Computed values

According to r²SCAN, tetragonal EuGeRu [P4/nmm] has a Ru–Ge nearest-neighbor distance of 2.49 angstrom and a Eu–Ru nearest-neighbor distance of 3.07 angstrom.